r2SCAN+rVV10 gives LiCoSn4 in I4/mcm a volumetric mass density of 7.56 g/cm³, an energy above the convex hull of competing phases of 29 meV atom⁻¹, a cohesive energy of the solid of 3.50 eV per atom and a DOS at EF of 0.24 per eV per atom.

r2SCAN meta-GGA gives Ga8C in P21/m a volumetric mass density of 5.89 g/cm³, an energy above the convex hull of competing phases of 143 meV atom⁻¹, a cohesive energy of the solid of 3.23 eV per atom and a DOS at EF of 0.32 per eV per atom.

r2SCAN+U gives Ni2HfO4 in P21/c a volumetric mass density of 7.93 g/cm³ and an energy above the convex hull of competing phases of 48 meV atom⁻¹.

r2SCAN+rVV10 gives CsSnSeS2 in P-1 a volumetric mass density of 4.22 g/cm³, an energy above the convex hull of competing phases of -2 meV atom⁻¹ and a cohesive energy of the solid of 3.48 eV per atom.

r2SCAN+rVV10 predicts that non-crystalline Al24.4La11.4Si3.5O60.7 (remark: a learned potential made the glass) has a specific mass of 4.19 g/cm³.

r2SCAN+D3(BJ) predicts that C12H8N2S4 in P-1 has a volumetric mass density of 1.703 g/cm³, a mean NN distance of 1.262 Å, an a of 3.845 Å, a unit-cell edge length b of 8.135 Å, a lattice parameter c of 9.980 Å and a mean distance between the S site and its first-shell neighbors of 1.507 Å.

r2SCAN meta-GGA predicts that amorphous Co61Cr26Zr13 (remark: a learned potential made the glass) has a gravimetric density of 7.852 g/cm³ and a formation energy relative to the pure elements of 0.164 eV per atom.

DFT (PBEsol) gives Sc6TeSe3 in P21/m a volumetric mass density of 4.90 g/cm³, an energy above the convex hull of competing phases of 82 meV atom⁻¹ and a DOS at EF of 0.57 per eV per atom.

r2SCAN meta-GGA gives Pt3Si in I4/mcm a volumetric mass density of 17.3 g/cm³. Measurements on Pt3Si (α, low-temperature, GePt3 type, C2/m) find a density of 17.56 g/cm³.

r2SCAN+rVV10 predicts that amorphous Ti38Ba31Nb31 oxide (remark: a learned potential made the glass) has a gravimetric density of 4.586 g/cm³, a tensile modulus of 61.148 GPa, an average cation CN of 6.236, an avg. bond length of 2.289 Å and a formation energy relative to the pure elements of -3.217 eV per atom.

DFT (PBEsol) gives zinc blende BeO a volumetric mass density of 3.019 g/cm³, a mean NN distance of 1.647 Å, an a of 3.803 Å and a smallest separation between any beryllium atom and another atom of 1.647 Å. In the lab, BeO (wurtzite, P63mc) shows a density of 3.03 g/cm³.

r2SCAN meta-GGA gives D019 CeAl3 a volumetric mass density of 4.33 g/cm³. Measurements on it find a density of 4.297 g/cm³ (X-ray density).